Computed values

Formula & Symmetry & System & Functional & Remark & Result \\
\hline
cesium thorium iodide Cs2ThI6 & Fm-3m, No. 225 & - & PET-OMat-S (machine-learned potential) & - & volume per atom 52.6 Å^3/atom \\
magnesium germanide Mg3Ge2 & P4_32_12, No. 96 & - & r2SCAN & - & zz component of the Ge electric-field-gradient tensor in its principal axis system 7.34 ×10²¹ V/m²; Ge quadrupolar asymmetry parameter η_Q 0.22; magnitude of the Ge quadrupole coupling constant 34.8 MHz; highest Ge NQR frequency 5.77 MHz \\
Rb2BiMoO8P & Ibca, No. 73 & - & r2SCAN & - & zz component of the Rb electric-field-gradient tensor in its principal axis system -5.32 ×10²¹ V/m²; Rb quadrupolar asymmetry parameter η_Q 0.53; magnitude of the Rb quadrupole coupling constant 17.2 MHz; highest Rb NQR frequency 8.98 MHz; zz component of the Bi electric-field-gradient tensor in its principal axis system 5.37 ×10²¹ V/m²; Bi quadrupolar asymmetry parameter η_Q 0.80 \\
AgSnBr3 & P21/m & - & r²SCAN+rVV10 shifted to the HSE06 gap & - & refractive index extrapolated to infinite wavelength 2.29; high-frequency relative permittivity 5.24; RI at 589 nm 2.42; double refraction at long wavelengths 0.071; optical anisotropy Δn (589 nm) 0.088; Abbe coefficient 13 \\
GaSc6As2Se3 & C2/m, No. 12 & - & r2SCAN & - & volume per atom 20.6 Å^3/atom \\
lutetium plutonium nitride Lu4PuN5 & I4/mmm, No. 139 & - & r2SCAN & - & volume per atom 13.7 Å^3/atom \\
cesium lead antimonide CsPbSb & P6_3mc, No. 186 & - & r²SCANh & - & computed band gap E_g 0.81 eV \\
MgCdCl2 & P63/mmc & - & TASK & - & m_h* (harmonic average over directions) 0.318 m_e \\
AgTiO(AsO4) & C2/c & (100) surface, ending in O over O and AgTiOAs & r2SCAN & - & mean in-plane tensile surface stress 1.4 N/m \\
samarium chromium carbide Sm2Cr2C3 & C2/m, No. 12 & (001) facet, Sm-terminated, with C beneath & r2SCAN & 4f moments left out & local magnetic moment of the topmost Cr atoms 0.31 Bohr magnetons \\
FeP3O11 & C2/c, No. 15 & - & r²SCAN+U & - & AFM–PM transition temperature T_N 27 K; T_MFA 37 K; Weiss constant θ -37 K; magnon bandwidth 3.8 meV; highest magnon speed 2.5 km/s; minimum magnon velocity v_min 1.6 km/s \\
X2-Sc2SiO5 & C2/c & - & r2SCAN & - & volume per atom 11.7 Å^3/atom \\
zinc hafnium tin nitride Zn2HfSnN4 & P2_1, No. 4 & - & r2SCAN & - & crystallographic density D_x 7.48 g/cm^3; cohesive energy 4.56 eV atom⁻¹ \\
CaGa2O4 & Pna21 & N on O's site, site 4a at 0.09 0.13 0.52 & HSE06 & - & (2+/3+) defect level above the top of the valence band 1.01 eV; (2+/3+) defect level below the bottom of the conduction band 3.86 eV; (-/0) defect level above the top of the valence band 2.81 eV; (-/0) defect level below the bottom of the conduction band 2.06 eV \\
C24H24Cl6Cu2N4O8 & P-1, No. 2 & - & r²SCAN+rVV10 & - & highest spin moment in any atom-centred sphere 0.67 Bohr magnetons \\
intermetallic Y2MgGa9 & P4/mmm, No. 123 & - & r2SCAN & - & product of resistivity and electron mean free path along the least favourable axis 12.3 ×10⁻¹⁶ Ω m² \\